Crystal & Space group & System & Functional & Result \\
\hline
MgNbCoIr & F-43m & - & r2SCAN meta-GGA & sizes of spin moments (with spin-orbit coupling, Co) 1.58 μB \\
Sb₄Se₂S₃ & C2/c & - & DFT-LDA & formation energy -0.14 eV per atom \\
KYGa₂I₆ & R3 & - & r²SCAN+rVV10 & field gradient Vzz (K) 0.20 ×10²¹ V/m²; field gradient's asymmetry (K) 0.00; quadrupole coupling size (K) 0.292 MHz; highest NQR line (K) 0.146 MHz; field gradient Vzz (Y) -0.20 ×10²¹ V/m²; field gradient's asymmetry (Y) 0.00 \\
tetragonal Mo₂N & - & - & GGA-PBE & net magnetic moment 0.00 μB per atom \\
LaHfTaN3 & P21/m & - & HSE06 hybrid DFT & calculated band gap with spin-orbit coupling 0.00 eV \\
Sr2AlIrO6 & Fm-3m & - & r2SCAN meta-GGA & plasma frequency 2.11 eV; rms Fermi velocity 2.68 ×10⁵ m/s; resistivity times mean free path 30.2 ×10⁻¹⁶ Ω m² \\
Ta₄Fe₄Si₇ & I4/mmm & - & r2SCAN meta-GGA & mean phonon frequency (Ta) 131 cm-1; mean phonon frequency (Fe) 263 cm-1; mean phonon frequency (Si) 332 cm-1 \\
ScRh₂Ge(001) & I4/mmm & a half-occupied layer of Rh termination above ScGe & r2SCAN meta-GGA & surface energy 1.88 J/m² \\